Formula, Space group, Method, Mean atoms-in-molecules (AIM) charge on Ag [e], Mean atoms-in-molecules (AIM) charge on Sr [e], Mean atoms-in-molecules (AIM) charge on F [e]
strontium silver fluoride (SrAg3F12), "R-3c, #167", r²SCAN, 1.58, 1.77, -0.54